r2SCAN meta-GGA predicts that Cu4Au5 (space group I4/mmm, #139) has an atomic volume of 15.0 Å³ per atom.